{"compound": "Co(NO3)2·2H2O", "space_group": "P21/c, #14", "method": "r2SCAN+U+rVV10", "density-of-states mass md* for holes [m₀]": 9.4, "valence band effective density of states Nv at room temperature [per cm³]": 7.2e+20, "energy separation to the next valence band of the same spin [eV]": 0.06}
{"compound": "Sb2Se", "space_group": "P1, #1", "method": "r2SCAN+rVV10", "density-of-states mass md* for holes [m₀]": 1.2, "valence band effective density of states Nv at room temperature [per cm³]": 3.2e+19, "splitting of the top two valence bands [eV]": 0.34}
{"compound": "Li2Pd(OH)6·2H2O", "space_group": "P21/c, #14", "method": "r2SCAN+rVV10", "density-of-states mass md* for holes [m₀]": 12, "valence band effective density of states Nv at room temperature [per cm³]": 9.9e+20, "splitting of the top two valence bands [eV]": 0.00}
{"compound": "C20H12Cd3N14S6", "space_group": "P-1, #2", "method": "r2SCAN+rVV10", "density-of-states mass md* for holes [m₀]": 11, "valence band effective density of states Nv at room temperature [per cm³]": 8.6e+20, "splitting of the top two valence bands [eV]": 0.01}
{"compound": "MnMoTeO6", "space_group": "P21212, #18", "method": "r2SCAN+U+rVV10", "density-of-states mass md* for holes [m₀]": 8.6, "valence band effective density of states Nv at room temperature [per cm³]": 6.3e+20, "energy separation to the next valence band of the same spin [eV]": 0.02}
{"compound": "C16H12N2O5Pb", "space_group": "C2/c, #15", "method": "r2SCAN+rVV10", "density-of-states mass md* for holes [m₀]": 4.6, "valence band effective density of states Nv at room temperature [per cm³]": 2.4e+20, "splitting of the top two valence bands [eV]": 0.01}
{"compound": "BiScCl6", "space_group": "C2", "method": "r2SCAN+rVV10", "density-of-states mass md* for holes [m₀]": 6.9, "valence band effective density of states Nv at room temperature [per cm³]": 4.6e+20, "splitting of the top two valence bands [eV]": 0.38}
{"compound": "Pb(SH)2", "space_group": "Pm, #6", "method": "r2SCAN", "density-of-states mass md* for holes [m₀]": 0.52, "valence band effective density of states Nv at room temperature [per cm³]": 9.4e+18, "splitting of the top two valence bands [eV]": 0.20}
{"compound": "Cd(XeF2)(BF4)2", "space_group": "P21/c, #14", "method": "r2SCAN+rVV10", "density-of-states mass md* for holes [m₀]": 9.7, "valence band effective density of states Nv at room temperature [per cm³]": 7.6e+20, "splitting of the top two valence bands [eV]": 0.00}
{"compound": "YI2F", "space_group": "Immm", "method": "r2SCAN+rVV10", "density-of-states mass md* for holes [m₀]": 2.5, "valence band effective density of states Nv at room temperature [per cm³]": 9.7e+19, "splitting of the top two valence bands [eV]": 0.27}
{"compound": "Hg3(SO4)2(OH)2·H2O", "space_group": "C2/c, #15", "method": "r2SCAN+rVV10", "density-of-states mass md* for holes [m₀]": 5.7, "valence band effective density of states Nv at room temperature [per cm³]": 3.5e+20, "splitting of the top two valence bands [eV]": 0.00}
{"compound": "Au(O2)F", "space_group": "C2221, #20", "method": "r2SCAN+rVV10", "density-of-states mass md* for holes [m₀]": 2.1, "valence band effective density of states Nv at room temperature [per cm³]": 7.6e+19, "splitting of the top two valence bands [eV]": 0.39}
{"compound": "KGeF3", "space_group": "P21/m, #11", "method": "r2SCAN+rVV10", "density-of-states mass md* for holes [m₀]": 3.8, "valence band effective density of states Nv at room temperature [per cm³]": 1.8e+20, "splitting of the top two valence bands [eV]": 1.01}